Simulation summary

AlGePSr₂ (P2₁/m, #11), C(P) | r2SCAN+rVV10 with HSE06 band edges | zero phonon line (electron capture at charge 0): 0.40 eV | relaxation energy (electron capture at charge 0): 0.25 eV | mean phonon energy (electron capture at charge 0): 24 meV | lower bound on the Huang Rhys factor (electron capture at charge 0): 10.6 | classical barrier to nonradiative capture (electron capture at charge 0): 0.02 eV
Ga₄Mg (Imma, #74) | r2SCAN | elastic constant (C11): 81.8 GPa | elastic constant (C12): 45.2 GPa | elastic constant (C13): 50.4 GPa | elastic constant (C22): 90.3 GPa | elastic constant (C23): 51.0 GPa | elastic constant (C33): 61.7 GPa
HgO₆RhTe (C2/c, #15) | HSE06 | computed least direct gap: 1.46 eV
Ag₂In₂S₃Te (C2, #5), (201̄) slab, top layer Ag, then S, from the bulk band edges | r2SCAN+rVV10 | surface ionization energy: 5.68 eV
K₃NaO₈Ru₂ (C2/c, #15) | r2SCAN | bulk modulus: 30 GPa
SrCaZnAsP (Cmc21) | HSE06 + SOC | undoped Seebeck coefficient (a, 900 K): -477 μV/K | undoped Seebeck coefficient (b, 900 K): 234 μV/K | undoped Seebeck coefficient (c, 900 K): 144 μV/K
Mo₂O₃ (R3̄c, #167), uniaxial strain ∥ [112̄0]: +1% | PBEsol (remark: without LO-TO splitting) | highest zone-center phonon: 721 cm⁻¹
Nb2Co2InSb (I-42d) | r2SCAN | shear modulus: 82.8 GPa | Young's modulus: 213 GPa | Poisson ratio: 0.29 | density: 8.62 g/cm³ | hydrostatic bulk modulus: 167 GPa | universal anisotropy index: 0.26
P₂SbY₄ (Cmcm, #63) | r2SCAN+rVV10 | volume: 25.8 Å³ per atom
AlGa₃N₄ (010) [wurtzite (11-20)] on AlGaN₂ (100) [wurtzite (11-20)] | r2SCAN+rVV10 with HSE06 band edges | valence offset (film less substrate): 0.27 eV | conduction offset (film less substrate): -0.38 eV
MnO₇Y₃ (C222₁, #20) | r2SCAN+U shifted to the HSE06 gap | refractive index at 589 nm (along a): 2.56 | refractive index at 589 nm (along b): 3.01 | refractive index at 589 nm (along c): 2.40
Al₃Pd₁₂Zn (P4/mmm, #123) | r2SCAN | states at the Fermi level per eV per atom of its element (Pd 4d): 0.84 | states at the Fermi level per eV per atom of its element (Zn 3d): 0.015 | states at the Fermi level per eV per atom of its element (Al 3p): 0.13
Al₂Ga₃N₄P (Cm, #8), (010)-plane biaxial strain: +1% | PET-OMat-S (machine-learned potential) | volume: 12.9 Å³ per atom
AgBa₄P (P4/mmm, #123) | r2SCAN | magnetisation: 0.001 T
Al₃Be₈Tc (P3m1, #156) | r2SCAN | formation energy: -0.20 eV per atom
Mg2Mn3O8 (Pmn21) | r2SCAN+U | effective density of valence states at 300 K: 9.7e+20 per cm³ | distance to the next valence band of its spin: 0.00 eV | distance to the valence top of the other spin: 0.21 eV